Computed values

Task: estimate the a device simulation on DFT inputs result for Al<sub>3</sub>BiIn<sub>2</sub>Sb<sub>4</sub> (space group R3m) (wavelength: 980, thickness: 1000, diameter: 20, bias: 1, gap: HSE06, bands: hse06, electron mobility: 3200, hole mobility: 50) (remark: with an input set by hand).
Answer: electron mobility in the photodiode 3200.0 cm² V⁻¹ s⁻¹ and hole mobility in the photodiode 50.0 cm² V⁻¹ s⁻¹

Task: estimate the AMSET (on r2SCAN's bands) result for AcAlO<sub>3</sub> (space group Pm-3m).
Answer: electron mobility in the photodiode 82.4 cm² V⁻¹ s⁻¹ and hole mobility in the photodiode 14.1 cm² V⁻¹ s⁻¹